formula, space group, system, theory, remark, result, measured
tetragonal Pt8Al21, "I41/a, #88", -, DFT-r2SCAN, -, elastic tensor component C16 1.9 GPa, -
low quartz (SiO2), -, Na_i defect, r2SCAN with HSE06 band edges, further charges may be stable, "E_ZPL (hole capture, initial charge 0) 6.30 eV; lattice reorganization energy λ (h⁺ capture, initial q = 0) 3.30 eV; mean phonon energy E_ph for capture of a hole by the 0 charge state 61 meV; lower bound on the HR factor for hole capture at charge 0 54.1; classical barrier height E_b for nonradiative h⁺ capture at q = 0 0.68 eV; luminescence peak if a centre of charge 0 captures a hole radiatively 3.00 eV", -
LiNbO3-type ZnTiO3, R3c, -, DFT-HSE06, -, calculated maximum bandgap in the neighbourhood of the Fermi energy 4.644 eV; calculated energy of the lowest unoccupied state relative to the highest occupied state 4.644 eV, ZnTiO3 (R-3): band gap = 3.06 eV
monoclinic SrTeSe2, "Pm, #6", "V_Sr defect, 1a site at x = 0, y = 0, z = 0, growth conditions giving the lowest defect formation energy", r2SCAN+rVV10 with HSE06 band edges, further charges may be stable, defect formation energy at mid-gap 0.61 eV, -
Heusler ErPd2Sn, -, -, DFT-r2SCAN, -, Sn 5p electron count per atom (filled states) 2.9; centroid of the occupied Sn 5p PDOS (E_F = 0) -3.18 eV, -
SrCaF5, P4/mmm, -, DFT-r2SCAN, -, V_zz(Sr) -1.60 ×10²¹ V/m²; η of the EFG at Sr 0.00; size of the Sr NMR quadrupolar coupling C_Q 11.8 MHz; highest ν_NQR(Sr) 1.97 MHz; V_zz(Ca) 0.48 ×10²¹ V/m²; η of the EFG at Ca 0.00, -
monoclinic Ag2Nb7O19, "C2, #5", -, DFT-r2SCAN, -, formation enthalpy -2.5 eV per atom, -
RbPb2IO6, P21/c, -, r2SCAN shifted to the HSE06 gap, -, direct-transition absorption onset at α = 1 × 10⁴ cm⁻¹ 3.99 eV; calculated absorption onset relative to the band gap 0.21 eV; direct-transition absorption onset at α = 10 × 10⁴ cm⁻¹ 4.23 eV; direct optical absorption coefficient α at λ = 589 nm 0.00 per μm; photovoltaic efficiency limit of a 0.5 μm film from direct optical transitions 0.0 %, -
Nb3Bi, Pm-3n, -, HSE06 with spin-orbit coupling, -, spin–orbit lowering of the HSE06 gap E_g 0.00 eV, -
A15 V3Ga, -, -, PET-OMat-S (machine-learned potential), -, formation enthalpy -0.2 eV per atom, -
trigonal Ba3PbZr2O9, "P-3m1, #164", -, DFT-r2SCAN, -, formation enthalpy -3.0 eV per atom, -
YBi(PO4)2, I-4m2, -, DFT-r2SCAN, -, Frohlich constant for electrons 3.61; electron polaron binding energy 229 meV; hole–LO-phonon Fröhlich coupling α_h 3.49; hole-polaron binding energy E_b 222 meV, -
cubic Ba2DySbO6, "Fm-3m, #225", Zr_Dy defect, DFT-HSE06, 4f levels left out, (-/+) thermodynamic transition level above the valence band edge 4.49 eV; (-/+) thermodynamic transition level below the conduction band edge 1.14 eV, -
Fe7Ge, Fm-3m, -, DFT-r2SCAN, -, formation enthalpy 0.0 eV per atom, -
rhombohedral Ni18AlO38, "R-3, #148", "double counting: following, bands: r2scan, kelvin: 600", r2SCAN+DMFT at 600 K, -, "spectral weight on magnetic ions normalised to the total at the poorer edge of the DMFT energy gap, assigned 0 if there is no gap or a broad band sets it 0.00 %", -
triclinic PdTi2S6, "P-1, #2", -, r2SCAN+rVV10 shifted to the HSE06 gap, -, "refractive index at 589 nm nearly parallel to a* 2.37; refractive index at 589 nm for light polarized at 31° to b 3.17; n (λ = 589 nm, E at 20° to c) 4.28", -